DFT results

When holes in the valence band of SrAg4Sb2 in R-3m is calculated with HSE06 with spin–orbit coupling, the peak τ-scaled power factor σS²/τ at 300 K is 0.93 ×10¹⁰ W/(m K² s) and the peak τ-scaled power factor σS²/τ at 600 K is 2.2 ×10¹⁰ W/(m K² s).

We ran r²SCAN with spin–orbit coupling on electrons in the conduction band of HgCdS2 in P3m1 (remark: The undoped crystal's own electrons and holes change the coefficient by 10 μV/K or more up to 10¹⁸ per cm³ at 900 K, and the second set's often at heavier doping and lower temperature too. Those values hang on the gap, and on giving electrons and holes the same relaxation time. r2SCAN usually makes a gap too narrow. HSE06 gives these bands a gap of 1.17 eV) and found that its peak τ-scaled power factor σS²/τ at 300 K is 1.1 ×10¹⁰ W/(m K² s), its peak τ-scaled power factor σS²/τ at 600 K is 3.0 ×10¹⁰ W/(m K² s) and its peak τ-scaled power factor σS²/τ at 900 K is 5.6 ×10¹⁰ W/(m K² s).

We ran r²SCAN with spin–orbit coupling on holes in the valence band of Ba3ScTe5 in P6_3/mcm (remark: The undoped crystal's own electrons and holes change the coefficient by 10 μV/K or more up to 10²⁰ per cm³ at 300 K, up to 10²¹ at 600 K and up to 10²¹ at 900 K, and the second set's often at heavier doping and lower temperature too. Those values, of which some even have their sign reversed, hang on the overlap, and on giving electrons and holes the same relaxation time. r2SCAN can close a real gap. HSE06 gives these bands no gap) and found that its peak τ-scaled power factor σS²/τ at 300 K is 0.054 ×10¹⁰ W/(m K² s) and its peak τ-scaled power factor σS²/τ at 900 K is 0.16 ×10¹⁰ W/(m K² s).

When electrons in the conduction band of hexagonal Rb3Bi in P6_3/mmc is calculated with r²SCAN with spin–orbit coupling (remark: The undoped crystal's own electrons and holes change the coefficient by 10 μV/K or more up to 10¹⁸ per cm³ at 300 K, up to 10¹⁹ at 600 K and up to 10¹⁹ at 900 K, and the second set's often at heavier doping and lower temperature too. Those values hang on the overlap, and on giving electrons and holes the same relaxation time. r2SCAN can close a real gap. HSE06 gives these bands no gap), the peak τ-scaled power factor σS²/τ at 600 K is 2.8 ×10¹⁰ W/(m K² s) and the peak τ-scaled power factor σS²/τ at 900 K is 6.0 ×10¹⁰ W/(m K² s).

When holes in LaZr3F15 in R3m is calculated with r²SCAN with spin–orbit coupling (remark: The holes are so heavy that they may hop rather than move in bands, which the calculation assumes), the peak τ-scaled power factor σS²/τ at 300 K is 2.7 ×10¹⁰ W/(m K² s), the peak τ-scaled power factor σS²/τ at 600 K is 2.8 ×10¹⁰ W/(m K² s) and the peak τ-scaled power factor σS²/τ at 900 K is 2.8 ×10¹⁰ W/(m K² s).

We ran HSE06 with spin–orbit coupling on holes in MgBeSe2 in Cm and found that its maximum PF/τ at 300 K with a Seebeck coefficient of at least 100 μV/K in magnitude is 6.2 ×10¹⁰ W/(m K² s).

When electrons in the conduction band of BaPt(SO4)2 in C2/m is calculated with r²SCAN with spin–orbit coupling, the peak τ-scaled power factor σS²/τ at 300 K is 20 ×10¹⁰ W/(m K² s), the peak τ-scaled power factor σS²/τ at 600 K is 27 ×10¹⁰ W/(m K² s) and the peak τ-scaled power factor σS²/τ at 900 K is 31 ×10¹⁰ W/(m K² s).

We ran HSE06 with spin–orbit coupling on electrons in Li8N2Te in I41md and found that its peak τ-scaled power factor σS²/τ at 300 K is 24 ×10¹⁰ W/(m K² s), its peak τ-scaled power factor σS²/τ at 600 K is 51 ×10¹⁰ W/(m K² s) and its peak τ-scaled power factor σS²/τ at 900 K is 67 ×10¹⁰ W/(m K² s).

When electrons in the conduction band of magnesium dimolybdate in P2_1 is calculated with r²SCAN with spin–orbit coupling (remark: The electrons are so heavy that they may hop rather than move in bands, which the calculation assumes), the peak τ-scaled power factor σS²/τ at 300 K is 4.5 ×10¹⁰ W/(m K² s), the peak τ-scaled power factor σS²/τ at 600 K is 4.5 ×10¹⁰ W/(m K² s) and the peak τ-scaled power factor σS²/τ at 900 K is 4.1 ×10¹⁰ W/(m K² s).

We ran r²SCAN with spin–orbit coupling on electrons in the conduction band of BaZnOTe in P6_3mc and found that its peak τ-scaled power factor σS²/τ at 300 K is 12 ×10¹⁰ W/(m K² s), its peak τ-scaled power factor σS²/τ at 600 K is 40 ×10¹⁰ W/(m K² s) and its peak τ-scaled power factor σS²/τ at 900 K is 74 ×10¹⁰ W/(m K² s).

We ran r²SCAN with spin–orbit coupling on electrons in the conduction band of Zr2Ni2GaBi in I-42d (remark: The undoped crystal's own electrons and holes change the coefficient by 10 μV/K or more up to 10¹⁸ per cm³ at 600 K and up to 10¹⁹ at 900 K, and the second set's often at heavier doping and lower temperature too. Those values hang on the gap, and on giving electrons and holes the same relaxation time. HSE06 gives these bands a gap of 0.60 eV) and found that its peak τ-scaled power factor σS²/τ at 300 K is 14 ×10¹⁰ W/(m K² s), its peak τ-scaled power factor σS²/τ at 600 K is 35 ×10¹⁰ W/(m K² s) and its peak τ-scaled power factor σS²/τ at 900 K is 61 ×10¹⁰ W/(m K² s).

When electrons in the conduction band of GeAs2Se4 in R-3m is calculated with r²SCAN with spin–orbit coupling (remark: The undoped crystal's own electrons and holes change the coefficient by 10 μV/K or more up to 10¹⁸ per cm³ at 600 K and up to 10¹⁹ at 900 K, and the second set's often at heavier doping and lower temperature too. Those values hang on the gap, and on giving electrons and holes the same relaxation time. r2SCAN usually makes a gap too narrow. HSE06 gives these bands a gap of 0.75 eV), the peak τ-scaled power factor σS²/τ at 300 K is 21 ×10¹⁰ W/(m K² s) and the peak τ-scaled power factor σS²/τ at 600 K is 67 ×10¹⁰ W/(m K² s).

We ran r²SCAN with spin–orbit coupling on holes in PbC10N2H8Br2 in C2/m and found that its peak τ-scaled power factor σS²/τ at 900 K is 13 ×10¹⁰ W/(m K² s).

We ran HSE06 with spin–orbit coupling on holes in the valence band of Ca2Ti7O16 in R-3 and found that its peak τ-scaled power factor σS²/τ at 300 K is 8.8 ×10¹⁰ W/(m K² s), its peak τ-scaled power factor σS²/τ at 600 K is 24 ×10¹⁰ W/(m K² s) and its peak τ-scaled power factor σS²/τ at 900 K is 31 ×10¹⁰ W/(m K² s).

We ran r²SCAN with spin–orbit coupling on electrons in the conduction band of CdCN3H6I3 in Cc and found that its maximum PF/τ at 300 K with a Seebeck coefficient of at least 100 μV/K in magnitude is 2.8 ×10¹⁰ W/(m K² s) and its maximum PF/τ at 600 K with a Seebeck coefficient of at least 100 μV/K in magnitude is 10 ×10¹⁰ W/(m K² s).

We ran r²SCAN with spin–orbit coupling on electrons in the conduction band of Mg3MoN4 in C2/m and found that its peak τ-scaled power factor σS²/τ at 300 K is 8.2 ×10¹⁰ W/(m K² s), its peak τ-scaled power factor σS²/τ at 600 K is 21 ×10¹⁰ W/(m K² s) and its peak τ-scaled power factor σS²/τ at 900 K is 28 ×10¹⁰ W/(m K² s).

When holes in Nd(OH)2Cl in P21/m is calculated with r²SCAN with spin–orbit coupling, the peak τ-scaled power factor σS²/τ at 300 K is 12 ×10¹⁰ W/(m K² s), the peak τ-scaled power factor σS²/τ at 600 K is 30 ×10¹⁰ W/(m K² s) and the peak τ-scaled power factor σS²/τ at 900 K is 41 ×10¹⁰ W/(m K² s).

We ran r²SCAN with spin–orbit coupling on electrons in the conduction band of In2GaAs3 in I-4m2 (remark: The undoped crystal's own electrons and holes change the coefficient by 10 μV/K or more up to 10¹⁸ per cm³ at 600 K and up to 10¹⁸ at 900 K, and the second set's often at heavier doping and lower temperature too. Those values hang on the gap, and on giving electrons and holes the same relaxation time. r2SCAN usually makes a gap too narrow. HSE06 gives these bands a gap of 0.49 eV) and found that its maximum PF/τ at 600 K with a Seebeck coefficient of at least 100 μV/K in magnitude is 1.6 ×10¹⁰ W/(m K² s) and its maximum PF/τ at 900 K with a Seebeck coefficient of at least 100 μV/K in magnitude is 3.3 ×10¹⁰ W/(m K² s).

When holes in SrPtGe in P213 is calculated with r²SCAN with spin–orbit coupling (remark: The undoped crystal's own electrons and holes change the coefficient by 10 μV/K or more up to 10²¹ per cm³ at 300 K, up to 10²¹ at 600 K and up to 10²¹ at 900 K, and the second set's often at heavier doping and lower temperature too. Those values hang on the overlap, and on giving electrons and holes the same relaxation time. HSE06 gives these bands no gap), the peak τ-scaled power factor σS²/τ at 300 K is 0.87 ×10¹⁰ W/(m K² s), the peak τ-scaled power factor σS²/τ at 600 K is 3.3 ×10¹⁰ W/(m K² s) and the peak τ-scaled power factor σS²/τ at 900 K is 7.2 ×10¹⁰ W/(m K² s).

We ran r²SCAN with spin–orbit coupling on electrons in the conduction band of Ba3SeS2 in Immm and found that its peak τ-scaled power factor σS²/τ at 300 K is 11 ×10¹⁰ W/(m K² s), its peak τ-scaled power factor σS²/τ at 600 K is 28 ×10¹⁰ W/(m K² s) and its peak τ-scaled power factor σS²/τ at 900 K is 50 ×10¹⁰ W/(m K² s).

When holes in the valence band of BiMg2GaO6 in R3 is calculated with HSE06 with spin–orbit coupling, the peak τ-scaled power factor σS²/τ at 300 K is 23 ×10¹⁰ W/(m K² s), the peak τ-scaled power factor σS²/τ at 600 K is 38 ×10¹⁰ W/(m K² s) and the peak τ-scaled power factor σS²/τ at 900 K is 40 ×10¹⁰ W/(m K² s).

When electrons in the conduction band of NiRhAs in P4/nmm is calculated with HSE06 with spin–orbit coupling, the peak τ-scaled power factor σS²/τ at 300 K is 0.71 ×10¹⁰ W/(m K² s), the peak τ-scaled power factor σS²/τ at 600 K is 2.9 ×10¹⁰ W/(m K² s) and the peak τ-scaled power factor σS²/τ at 900 K is 5.9 ×10¹⁰ W/(m K² s).

When electrons in the conduction band of monoclinic barium bismuth oxide in C2/m is calculated with HSE06 with spin–orbit coupling, the peak τ-scaled power factor σS²/τ at 300 K is 6.0 ×10¹⁰ W/(m K² s), the peak τ-scaled power factor σS²/τ at 600 K is 21 ×10¹⁰ W/(m K² s) and the peak τ-scaled power factor σS²/τ at 900 K is 40 ×10¹⁰ W/(m K² s).

We ran HSE06 with spin–orbit coupling on holes in Cu2InGaTe4 in I-42m and found that its maximum PF/τ at 900 K with a Seebeck coefficient of at least 100 μV/K in magnitude is 31 ×10¹⁰ W/(m K² s).

When holes in ScRhF6 in R-3 is calculated with HSE06 with spin–orbit coupling (remark: The holes are so heavy that they may hop rather than move in bands, which the calculation assumes), the peak τ-scaled power factor σS²/τ at 300 K is 7.0 ×10¹⁰ W/(m K² s), the peak τ-scaled power factor σS²/τ at 600 K is 6.2 ×10¹⁰ W/(m K² s) and the peak τ-scaled power factor σS²/τ at 900 K is 6.0 ×10¹⁰ W/(m K² s).

We ran HSE06 with spin–orbit coupling on electrons in the conduction band of strontium amide in I4_1/amd and found that its peak τ-scaled power factor σS²/τ at 300 K is 2.8 ×10¹⁰ W/(m K² s), its peak τ-scaled power factor σS²/τ at 600 K is 7.8 ×10¹⁰ W/(m K² s) and its peak τ-scaled power factor σS²/τ at 900 K is 14 ×10¹⁰ W/(m K² s).

When holes in YAgS2 in P3m1 is calculated with HSE06 with spin–orbit coupling, the peak τ-scaled power factor σS²/τ at 300 K is 19 ×10¹⁰ W/(m K² s), the peak τ-scaled power factor σS²/τ at 600 K is 43 ×10¹⁰ W/(m K² s) and the peak τ-scaled power factor σS²/τ at 900 K is 72 ×10¹⁰ W/(m K² s).

When electrons in the conduction band of strontium metatantalate in P4/mmm is calculated with r²SCAN with spin–orbit coupling, the peak τ-scaled power factor σS²/τ at 300 K is 7.0 ×10¹⁰ W/(m K² s), the peak τ-scaled power factor σS²/τ at 600 K is 21 ×10¹⁰ W/(m K² s) and the peak τ-scaled power factor σS²/τ at 900 K is 35 ×10¹⁰ W/(m K² s).

When holes in the valence band of TaS4 in C2/c is calculated with HSE06 with spin–orbit coupling, the peak τ-scaled power factor σS²/τ at 300 K is 22 ×10¹⁰ W/(m K² s), the peak τ-scaled power factor σS²/τ at 600 K is 42 ×10¹⁰ W/(m K² s) and the peak τ-scaled power factor σS²/τ at 900 K is 53 ×10¹⁰ W/(m K² s).

We ran HSE06 with spin–orbit coupling on electrons in Ba2Nb2O7 in Cmc21 and found that its peak τ-scaled power factor σS²/τ at 300 K is 5.4 ×10¹⁰ W/(m K² s), its peak τ-scaled power factor σS²/τ at 600 K is 15 ×10¹⁰ W/(m K² s) and its peak τ-scaled power factor σS²/τ at 900 K is 23 ×10¹⁰ W/(m K² s).

We ran HSE06 with spin–orbit coupling on holes in the valence band of Sb2Te2S in R-3m and found that its maximum PF/τ at 300 K with a Seebeck coefficient of at least 100 μV/K in magnitude is 1.1 ×10¹⁰ W/(m K² s).

When holes in Cu2MgSiTe3S in Cm is calculated with r²SCAN with spin–orbit coupling (remark: The undoped crystal's own electrons and holes change the coefficient by 10 μV/K or more up to 10¹⁸ per cm³ at 900 K, and the second set's often at heavier doping and lower temperature too. Those values hang on the gap, and on giving electrons and holes the same relaxation time. r2SCAN usually makes a gap too narrow. HSE06 gives these bands a gap of 1.62 eV), the maximum PF/τ at 300 K with a Seebeck coefficient of at least 100 μV/K in magnitude is 8.0 ×10¹⁰ W/(m K² s).